Within DFT (r2SCAN), FeTh8S17 (space group C2/m) is found to have a band centre from the valence band top (filled shells, S 3p) of -3.21 eV.